First-principles data

Task: estimate the HISS result for Li3TaSe2Te2 [Cmm2].
Answer: unit cell volume 542.3 Å³ and number of atoms in the cell 16

Task: estimate the DFT-PBE result for KLiH2O2 [Amm2].
Answer: unit cell volume 153.9 Å³ and number of atoms in the cell 12

Q: What does PET-OMat-S (machine-learned potential) give for Mg6OsS6O2 [I4/mmm]?
A: The unit cell volume is 512.4 Å³ and the number of formula units Z is 2.

Task: estimate the DFT-r2SCAN result for Ag3AlGe2 [Pmma].
Answer: cell volume V 1354 Å³ and number of formula units Z 12

Q: What does Tersoff (force field) give for orthorhombic tridymite (SiO2) [C2221]?
A: The volume of the unit cell (24 atoms) is 376.9 Å³.

Q: What does DFT-r2SCAN give for yttrium phosphide (YP) [Fm-3m]?
A: The unit cell volume (Z = 4) is 183.4 Å³ and the volume per atom is 22.92 Å³.

Q: What does DFT-r2SCAN give for Ta5ReSi2 [P-4m2]?
A: The conventional cell volume (Z = 1) is 127.9 Å³.

Task: estimate the DFT-PBEsol result for antifluorite potassium selenide.
Answer: unit-cell volume (Z = 4) 437.3 Å³